DFT results

[DFT-PBEsol] rhombohedral Ti2Cu2C [R-3m]: conventional cell volume (hexagonal axes, Z = 3) = 189.1 Å³
[DFT-PBEsol] monoclinic NiCuSe2S2 [P2/m]: unit cell volume (Z = 1) = 100.2 Å³
[OFR2] Cr3Si-type Nb3Al: cell volume V = 136.8 Å³, number of formula units Z = 2, volume per atom = 17.09 Å³
[DFT (r2SCAN)] orthorhombic Sm3Rh3Al [Cmcm]: volume of the conventional unit cell (Z = 4) = 594.7 Å³
[r²SCAN+U] Mn2WO5 [I41/amd]: cell volume = 461.1 Å³, number of atoms in the cell = 32
[r²SCAN+U] LaMn3Fe4O12 [Im-3]: cell volume = 420.8 Å³, number of atoms in the cell = 40
[DFT (r2SCAN)] monoclinic Y2RuZn3 [P2_1/m]: unit cell volume = 230.2 Å³, number of atoms in the cell = 12
[DFT-PBEsol] tetragonal W4Ta3 [I4mm]: volume of the conventional unit cell (14 atoms) = 235.4 Å³
[DFT (r2SCAN)] tetragonal Pd12Cu3In [P4/mmm]: volume of the conventional unit cell (Z = 1) = 233.4 Å³
[PBEsol+U] orthorhombic ZnV2O6 [Amm2]: unit cell volume = 271.0 Å³, number of atoms in the cell = 18, volume per atom = 15.05 Å³
[GFN1-xTB (tight binding)] monoclinic PdNi3Si4 [Pm] (remark: doubtful: it relaxed to a cell whose proportions differ from the given one's by over 8%): unit cell volume (8 atoms) = 114.9 Å³
[BLYP] orthorhombic CsYCdSe3 [Cmcm]: cell volume V (Z = 4) = 849.4 Å³
[MACE-MPA-0 (machine-learned potential)] Zr4Al2CO [P312]: volume of the unit cell (Z = 3) = 403.8 Å³
[DFT (r2SCAN)] monoclinic Nb2Mo2WAl [Cm]: cell volume V (12 atoms) = 197.2 Å³
[DFT (r2SCAN)] tetragonal USn2Bi [P4/mmm]: unit cell volume (4 atoms) = 107.7 Å³
[DFT (r2SCAN)] orthorhombic MnFeAl2 [Pmmm]: unit-cell volume (4 atoms) = 53.00 Å³
[DFT (r2SCAN)] orthorhombic KTcO(PO4) [Fdd2]: unit cell volume (Z = 16) = 1947 Å³
[SevenNet-0 (machine-learned potential)] Sn3GeTe4 [Pm-3m]: unit cell volume = 252.0 Å³, number of formula units Z = 1, volume per atom = 31.50 Å³
[DFT-PBE] triclinic ordered Hf0.25Zr0.75O2 [P1]: unit-cell volume (12 atoms) = 138.2 Å³, volume per atom = 11.52 Å³
[r²SCAN+rVV10] orthorhombic NiO2 [Cmce]: unit cell volume (Z = 4) = 117.4 Å³
[PET-OMat-S (machine-learned potential)] monoclinic GeSi2 [Cm]: volume of the conventional unit cell (Z = 8) = 513.9 Å³
[DFT (r2SCAN)] Sc8PtAg2 [C2/m]: unit cell volume = 478.3 Å³, number of atoms in the cell = 22
[MACE-MPA-0 (machine-learned potential)] hexagonal Y2Cu2Te [P-6m2]: unit cell volume (Z = 1) = 117.8 Å³
[SevenNet-l3i5 (machine-learned potential)] monoclinic Al2Ga2N3P [Pm]: volume of the conventional unit cell (8 atoms) = 104.5 Å³, volume per atom = 13.06 Å³
[PET-OMAD-S (machine-learned potential)] orthorhombic Ti2RuMoN2 [Imm2]: volume of the conventional unit cell (12 atoms) = 136.8 Å³
[DFT-PBEsol] hexagonal LaHg2 [P6/mmm]: unit cell volume (Z = 1) = 75.74 Å³, volume per atom = 25.25 Å³
[GFN1-xTB (tight binding)] trigonal SnSi3 [P3m1]: unit-cell volume = 96.51 Å³, number of formula units Z = 1, volume per atom = 24.13 Å³
[DFT-PBEsol] cubic ordered Cs0.75Rb0.25H [Pm-3m]: unit cell volume (8 atoms) = 237.3 Å³, volume per atom = 29.66 Å³
[DFT-PBEsol] Be2CdS2Se [Cmc21]: volume of the conventional unit cell = 428.1 Å³, number of atoms in the cell = 24, volume per atom = 17.84 Å³
[DFT-PBEsol] monoclinic VCr7C4O4 [Cm] (remark: doubtful: the cells may be in different spin or electronic states, so their differences needn't come from the stated change): volume of the unit cell (32 atoms) = 283.9 Å³, volume per atom = 8.873 Å³
[DFT (r2SCAN)] trigonal ordered Hg0.5Zn0.5S0.75Se0.25 [P3m1]: unit cell volume (8 atoms) = 187.9 Å³
[hybrid DFT (HSE06)] tetragonal Cu2TlIn5P4S4 [I-42m]: cell volume V (Z = 2) = 758.4 Å³